Simulation summary

compound; symmetry; functional; remark; result
Cs2LiSbBr6; #225; r²SCAN+rVV10; -; total spin moment 0.00 μB/formula unit
ThUOs4 intermetallic; #216; r²SCAN; -; total spin moment 2.11 μB per formula unit
LiYCd2Te4; P3m1; r²SCAN+rVV10; -; net magnetic moment 0.00 μB per formula unit
Zr2N (zirconium nitride); #136; GGA-PBEsol; -; M_tot 0.00 μB per formula unit
Y2PtTe2; R-3m; r²SCAN+rVV10; -; magnetic moment 0.00 μB per formula unit
LiSc4O5 (lithium scandium oxide); #87; r²SCAN; -; magnetic moment per formula unit 0.00 μB
anatase-type ZrO2; -; GGA-PBEsol; -; magnetic moment 0.00 μB/formula unit
CsMnGeO4; Pna21; r²SCAN; another spin order may be lower; magnetic moment 4.00 μB per formula unit
AgBaSmSe3 (silver barium samarium selenide); #63; GGA-PBE; 4f moments left out; net moment per formula unit 0.00 μB
ScTi2Zn9; R-3m; r²SCAN; -; total magnetic moment 2.89 μB per formula unit
Sc2TiO5 (scandium titanium oxide); #62; r²SCAN; -; total magnetic moment 0.00 μB per formula unit
Mg2NiBeSi2 (magnesium nickel beryllium silicide); #31; r²SCAN; -; net moment m per formula unit 0.00 μB
MgTi2Rh2Sn2; I-42d; r²SCAN; -; total magnetic moment 0.00 μB/formula unit
SrPdMnGe2 (strontium palladium manganese germanide); #119; HISS; other calculations of this phase find no net moment; magnetic moment 3.89 μB/formula unit
(O2)SbF6; #12; r²SCAN+rVV10; the magnetic order is undecided; total spin moment 1.00 μB/formula unit
BaN4 (barium nitride); #136; r²SCAN; the magnetic order is undecided; net moment m per formula unit 0.00 μB
Hf6Pd7Al16 intermetallic; #225; r²SCAN; -; net moment 0.00 μB/formula unit
CrPSe3; #62; r²SCAN+rVV10; -; net magnetic moment 3.0 μB/formula unit
NaBaMnTaO6; F-43m; HSE; -; magnetic moment 0.00 μB/formula unit
KBa2Bi3O9 (potassium barium bismuth oxide); #164; r²SCAN; -; total magnetic moment per formula unit 0.00 μB
Sr16Mn7HfMo8O48; P-1; r²SCAN+U; the magnetic order is undecided; net moment 3.00 μB/formula unit
WMoO6 (tungsten molybdenum oxide); #38; r²SCAN; -; total spin moment per formula unit 0.00 μB
TaVSn2Se8; P-1; HISS; another spin order may be lower; total spin moment per formula unit 1.99 μB
LiMnVF6; P-31c; GGA-PBE; -; total magnetic moment 3.00 μB per formula unit